- triclinic MnCrOF<sub>2</sub> [P1]: r2SCAN+U cell volume per atom 12.8 A^3/atom
- orthorhombic Ca<sub>2</sub>Rh<sub>5</sub>B<sub>4</sub> [Fmmm]: r2SCAN median phonon energy weighted by contribution to the resistivity at 77 K 16 meV
- monoclinic Ag<sub>2</sub>Ti<sub>4</sub>O<sub>9</sub> [C2/m], titanium vacancy defect (Vac<sub>Ti</sub>), 4i site at (0.3, 0, 0.61): r2SCAN with HSE06 band edges unpaired electron count at charge -3 1, unpaired electron count at charge -4 0.00
- LiTaH4 [P4/mmm]: r2SCAN absorption cross section per unit volume of a small sphere in water from 400 to 700 nm 21 μm²/μm³, absorption cross section per unit volume of a small sphere in water from 700 to 1350 nm 3.9 μm²/μm³
- monoclinic YCuO<sub>2</sub> [C2/m]: PBEsol cell volume per atom 15.1 A^3/atom
- Ba<sub>2</sub>Sn<sub>0.611</sub>Zr<sub>0.389</sub>O<sub>4</sub> [I4/mmm], statistically disordered mixed crystal: r2SCAN E<sub>f</sub> -2.91 eV per atom
- monoclinic La<sub>2</sub>CuAlO<sub>6</sub> [P2<sub>1</sub>/c]: r2SCAN+U E<sub>f</sub> -2.97 eV per atom
- tetragonal Si<sub>7</sub>Se<sub>12</sub>S<sub>2</sub> [I-4]: HSE06 calculated direct band gap 3.65 eV, calculated density 2.15 g/cc, decomposition energy ΔE<sub>d</sub> (compound minus competing phases) 18 meV/atom
- orthorhombic FeAlO<sub>3</sub> [Pnma]: r2SCAN+U maximum spin moment within an atomic sphere 3.91 Bohr magnetons, mean spin splitting ⟨ΔE<sub>s</sub>⟩ of the filled bands (topmost 1 eV) 0.039 eV, mean spin splitting ⟨ΔE<sub>s</sub>⟩ of the empty bands (lowest 1 eV) 0.016 eV, relative energy of the lowest-lying non-altermagnetic spin structure (lowest altermagnet taken as zero) 5.7 meV per magnetic atom
- orthorhombic Mn<sub>3</sub>Ru<sub>4</sub>Ga [Pmmm]: r2SCAN total magnetic moment per atom 0.43 μB per atom
- R3c BiFeO<sub>3</sub>(11-20) covered by Fm-3m Rh(110): r2SCAN+rVV10 d<sub>min</sub> (film–substrate) 1.94 angstrom, interface dipole potential -0.55 eV
- monoclinic PdCr<sub>2</sub>Te<sub>4</sub> [C2/m], same cell size and shape as PdTi<sub>2</sub>Te<sub>4</sub>: rMS-RPBEl N(E) within ~0.2 eV of E<sub>F</sub> 0.448 states/eV per atom, spin polarisation of the electronic states near the Fermi level 10.93 %, largest on-site spin moment 3.061 Bohr magnetons
- tetragonal YScSb [P4/nmm]: r2SCAN lattice constant a 4.340 angstrom, lattice constant c 8.162 angstrom, calculated density 5.521 g/cc, average nearest-neighbour interatomic distance 3.090 angstrom, average distance between Y and its 5 nearest neighbours 3.147 angstrom
- orthorhombic Nb<sub>2</sub>V<sub>3</sub>B<sub>6</sub> [Cmmm]: r2SCAN resistivity × MFP, worst axis 16.2 ×10⁻¹⁶ Ω m²
- tetragonal Sr<sub>2</sub>Zn<sub>5</sub>Ge<sub>3</sub> [P4mm]: r2SCAN average Sr Bader charge 1.38 e, average Zn Bader charge -0.02 e, average Ge Bader charge -0.88 e
- tetragonal Na<sub>5</sub>Pr<sub>4</sub>Si<sub>4</sub>O<sub>16</sub>F [I-4]: r2SCAN K/G 2.47, v<sub>l</sub> 5.76 km/s, speed of sound (transverse waves) 2.96 km/s, average acoustic velocity 3.31 km/s, Debye temperature 417 K, minimum phonon thermal conductivity 1.2 W/m-K
- monoclinic KAgVBr<sub>6</sub> [C2]: r2SCAN+U+rVV10 shifted to the HSE06 gap calculated onset–gap separation (E<sub>onset</sub> − E<sub>gap</sub>) 0.17 eV, direct-transition absorption onset at α = 10 × 10⁴ cm⁻¹ 1.74 eV, ideal PCE at 0.5 μm absorber thickness (direct transitions only) 26.8 %
- tetragonal YTaPt<sub>2</sub>Sn<sub>2</sub> [I-42d], (111)-oriented surface: r2SCAN (remark: may be polar) surface energy σ 1.77 J/m^2
- hexagonal BaAuP [P6<sub>3</sub>/mmc]: r2SCAN+rVV10 CIE 1976 lightness 72, a* -7, CIELAB yellow-blue coordinate b* 7, C*<sub>ab</sub> 10
- Pt2SnS6 [C2/m]: r2SCAN+rVV10 second-order elastic constant C<sub>46</sub> 7.1 GPa
- Mg2Rh5B4 [Fmmm]: r2SCAN avg. Bader vol. (Mg) 6.4 Å3, avg. Bader vol. (Rh) 18.5 Å3, avg. Bader vol. (B) 9.0 Å3
- FrAcMnSe3 [Cmcm]: r2SCAN+rVV10 band center ε_4p − E<sub>VBM</sub> of occupied Se states -1.64 eV
- AgScSnS4 [Imma], (001) surface, ending in Sn2S4 over Ag, from the bulk band edges: HSE06 valence band maximum below the vacuum level 6.34 eV
- orthorhombic Ba<sub>3</sub>Al<sub>2</sub>N<sub>4</sub> [Pnna], temp. 300 K: r2SCAN phononic part of the thermal conductivity for heat flow along the crystallographic a axis 1.8 W/m-K, lattice thermal conductivity along [010] 5.6 W/m-K, κ<sub>lat</sub> (c axis) 1.7 W/m-K
- monoclinic CsRbPbSe<sub>2</sub> [C2/m]: r2SCAN+rVV10 convex hull distance ΔE<sub>hull</sub> 87 meV/atom, cohesive energy E<sub>c</sub> 3.02 eV per atom, calculated density 4.26 g/cc, ΔE<sub>f</sub> with SOC -0.975 eV per atom
- IrCuBaO6 [C2, no. 5]: r2SCAN modulus of rigidity 28.8 GPa, Young's modulus 77.2 GPa, ν 0.34, calculated density 6.13 g/cc, modulus of hydrostatic compression 78.0 GPa, universal anisotropy factor A<sub>U</sub> 1.1
- orthorhombic Cs<sub>2</sub>CoPt<sub>2</sub>Se<sub>4</sub> [Fmmm]: r2SCAN+rVV10 convex hull distance ΔE<sub>hull</sub> 34 meV/atom, cohesive energy E<sub>c</sub> 4.05 eV per atom, calculated density 6.77 g/cc, ΔE<sub>f</sub> with SOC -0.744 eV per atom
- Sc4ZrCo [P4/mmm]: r2SCAN + spin-orbit coupling orbital moment per Zr atom (M ∥ c) -0.003 Bohr magnetons, orbital moment per Co atom (M ∥ c) 0.043 Bohr magnetons, Zr orbital magnetic moment (spin quantization axis along a) 0.001 Bohr magnetons, Co orbital magnetic moment (spin quantization axis along a) 0.045 Bohr magnetons
- trigonal Na<sub>2</sub>CmF<sub>6</sub> [P-3]: HSE06 calculated energy gap 2.03 eV
- monoclinic Ru<sub>2</sub>SeS<sub>3</sub> [P2<sub>1</sub>]: r2SCAN's bands fitted to HSE06's (with spin-orbit coupling) band-gap energy of the bands employed, from HSE06 with spin-orbit coupling (SOC) 1.43 eV
- hexagonal IrAl<sub>3</sub> [P6<sub>3</sub>/mmc], (10-11)-oriented surface, outermost layer Al, subsurface 2 Al: r2SCAN work function 4.25 eV
- tetragonal Ag<sub>2</sub>InGaSe<sub>4</sub> [I-4]: r2SCAN+rVV10 calculated density 5.71 g/cc, decomposition energy ΔE<sub>d</sub> (compound minus competing phases) 1 meV/atom, cohesive energy E<sub>c</sub> 3.36 eV per atom